| compound | space group | functional | result |
|---|---|---|---|
| cubic TiFe | No. 221 | EAM (force field) | cell volume (2 atoms) 28.13 Å³ |
| rhombohedral RbCrSe2 | No. 160 | HSE12s | cell volume (hexagonal axes) 321.7 Å³; number of atoms in the cell 12 |